DFT results

| Formula | Symmetry | Case | Method | Remark | Result |
|---|---|---|---|---|---|
| Au5RuZn6 | Cmmm | - | DFT-r2SCAN | - | density of states at the Fermi level 0.34 per eV per atom |
| CoNi5Pt2 | C2/m | - | DFT-r2SCAN | - | ⟨V_Bader⟩(Co) 10.0 Å^3; ⟨V_Bader⟩(Ni) 10.4 Å^3; ⟨V_Bader⟩(Pt) 16.6 Å^3 |
| C28H28N2Ni2O14 | P-1 | - | DFT-HSE06 | - | theoretical bandgap energy 3.6 eV |
| Mg2NiO3 | Immm | uniaxially strained by -0.5% along [100] | OFR2 | - | total magnetic moment per atom 0.0 μB per atom |
| Ge4La2Pd3Ru | P-4m2 | - | DFT-r2SCAN | - | unscreened plasma frequency 3.95 eV; root-mean-square Fermi velocity 5.31 ×10⁵ m/s; product of electrical resistivity ρ and carrier mean free path λ 17.4 ×10⁻¹⁶ Ω m²; min. plasma freq. 1.61 eV; max. plasma freq. 4.70 eV; ρλ product along the best axis 12.3 ×10⁻¹⁶ Ω m² |
| alpha-Al2O4Sr | - | - | DFT-r2SCAN | - | heat capacity per unit mass at constant volume and 298 K 0.591 kJ/(kg K) |
| Y2Au4Al | R-3m | - | DFT-r2SCAN | - | unscreened plasma energy of the conduction electrons 3.90 eV; lowest bare plasma energy over all polarisations 3.38 eV; ħω of the lowest plasmon 12.47 eV; −ε′/ε″ (633 nm) 0.26; absorptance averaged over the solar spectrum in the opaque limit 41 %; T_vis of a 10 nm film 35 % |
| Y2Pd3PtSi4 | P-4m2 | - | DFT-r2SCAN | - | unscreened plasma energy of the conduction electrons 4.96 eV; lowest bare plasma energy over all polarisations 4.05 eV; ħω of the lowest plasmon 17.62 eV; −ε′/ε″ (633 nm) 0.14; absorptance averaged over the solar spectrum in the opaque limit 42 %; T_vis of a 10 nm film 35 % |
| AgErTe2 | P-421m | - | DFT-r2SCAN | - | NLO coefficient d_powder 2.65 pm/V; d_max for E(2ω) ∥ E(ω) 3.63 pm/V; Miller coefficient 0.004 pm/V |
| Pb5SSe4 | C2/m | +2% isotropic strain within the (001) plane | DFT-PBEsol | - | mean atomic volume 29 Å3/atom |
| Ir2RhZr3 | Immm | - | DFT-r2SCAN | - | Zr 4d electron count per atom (filled states) 2.9; EF-referenced center of mass of the occupied Zr 4d partial DOS -2.85 eV; Rh 4d electron count per atom (filled states) 8.3; EF-referenced center of mass of the occupied Rh 4d partial DOS -2.67 eV; Ir 5d electron count per atom (filled states) 8.0; EF-referenced center of mass of the occupied Ir 5d partial DOS -3.23 eV |
| AgAlSe4Zn2 | I-42m | - | DFT-r2SCAN | signs depend on the cell's orientation | piezoelectric strain constant d14 -3.1 pC/N; piezoelectric strain constant d36 -0.4 pC/N |